First-principles data

| formula | space group | method | result |
|---|---|---|---|
| orthorhombic In1 Y2 Zn5 | Cmcm, #63 | DFT (r2SCAN) | ω$_{p}$ 3.22 eV; rms electron group velocity at E$_{F}$ 3.98 ×10⁵ m/s; ρ·λ 20.8 ×10⁻¹⁶ Ω m²; minimum plasma frequency 2.41 eV; largest principal plasma frequency 3.99 eV; resistivity × MFP along the best axis 14.0 ×10⁻¹⁶ Ω m² |
| orthorhombic C7 Cr2 Sc5 | Cmmm, #65 | DFT (r2SCAN) | ω$_{p}$ 1.86 eV; rms electron group velocity at E$_{F}$ 2.73 ×10⁵ m/s; ρ·λ 40.9 ×10⁻¹⁶ Ω m²; minimum plasma frequency 1.16 eV; largest principal plasma frequency 2.21 eV; resistivity × MFP along the best axis 29.9 ×10⁻¹⁶ Ω m² |
| tetragonal Ge1 Pt4 Si3 Sr2 | P$\bar{4}$m2, #115 | DFT (r2SCAN) | ω$_{p}$ 4.89 eV; rms electron group velocity at E$_{F}$ 6.49 ×10⁵ m/s; ρ·λ 13.7 ×10⁻¹⁶ Ω m²; minimum plasma frequency 2.81 eV; largest principal plasma frequency 5.65 eV; resistivity × MFP along the best axis 10.0 ×10⁻¹⁶ Ω m² |
| cubic Al12 Ni1 | Im$\bar{3}$, #204 | DFT (r2SCAN) | ω$_{p}$ 6.92 eV; rms electron group velocity at E$_{F}$ 8.62 ×10⁵ m/s; ρ·λ 9.55 ×10⁻¹⁶ Ω m² |
| rhombohedral In1 Pd4 Sc3 | R$\bar{3}$m, #166 | DFT (r2SCAN) | ω$_{p}$ 4.26 eV; rms electron group velocity at E$_{F}$ 4.94 ×10⁵ m/s; ρ·λ 14.2 ×10⁻¹⁶ Ω m²; minimum plasma frequency 4.20 eV; largest principal plasma frequency 4.38 eV; resistivity × MFP along the best axis 13.6 ×10⁻¹⁶ Ω m² |
| hexagonal Cu2 Y1 Zn3 | P6/mmm, #191 | DFT (r2SCAN) | ω$_{p}$ 5.62 eV; rms electron group velocity at E$_{F}$ 6.42 ×10⁵ m/s; ρ·λ 10.9 ×10⁻¹⁶ Ω m²; minimum plasma frequency 5.22 eV; largest principal plasma frequency 6.32 eV; resistivity × MFP along the best axis 9.13 ×10⁻¹⁶ Ω m² |
| rhombohedral Ba3 O9 Os1 Ru2 | R$\bar{3}$m, #166 | DFT (r2SCAN) | ω$_{p}$ 1.04 eV; rms electron group velocity at E$_{F}$ 2.02 ×10⁵ m/s; ρ·λ 113 ×10⁻¹⁶ Ω m²; minimum plasma frequency 0.89 eV; largest principal plasma frequency 1.29 eV; resistivity × MFP along the best axis 104 ×10⁻¹⁶ Ω m² |
| monoclinic Ag5 Al2 | C2/c, #15 | DFT (r2SCAN) | ω$_{p}$ 6.72 eV; rms electron group velocity at E$_{F}$ 10.5 ×10⁵ m/s; ρ·λ 11.9 ×10⁻¹⁶ Ω m²; minimum plasma frequency 6.46 eV; largest principal plasma frequency 7.02 eV; resistivity × MFP along the best axis 10.9 ×10⁻¹⁶ Ω m² |